Sc5Sn3 (P63/mcm, No. 193) by r²SCAN → magnetic moment per atom 0.00 μB/atom
NbTeI3 (P2/c) by r²SCAN+rVV10 → magnetic moment per atom 0.00 μB/atom